Calculated properties

Within DFT-HSE06, Cu16Mg8Sn7MoTe32 (I-42m) is found to have a computed band gap of 1.0 eV. IrCa2K2O6 (C2/m, no. 12) was studied in DFT-HSE06, where its computed band gap equals 2.4 eV. Within GW (G0W0@r2SCAN), BeSiS3 (P42/mcm, no. 132) is found to have a computed band gap of 4.1 eV. MnCuTeO6 (P42nm, no. 102) was studied in DFT-HSE06, where its computed band gap equals 1.1 eV. Ni2CoMn (P4/mmm, no. 123) was studied in WC, where its computed band gap equals 0.0 eV. Within B1WC, KLiCdS2 (I-4m2) (on the lattice of KLiZnS2) is found to have a computed band gap of 3.3 eV. Within DFT-HSE06, Ni5CaSi3 (Cmcm, no. 63) is found to have a computed band gap of 0.0 eV. GaZnCsF6 (Imma, no. 74) was studied in DFT-HSE06, where its computed band gap equals 6.5 eV.